compound  symmetry  theory  result
ScSeTe  Cm, No. 8  PET-OMat-S (machine-learned potential)  cell volume (Z = 4) 337.6 Å³
Co2FeSi  Fm-3m, No. 225  LDA  cell volume 164.7 Å³; number of formula units Z 4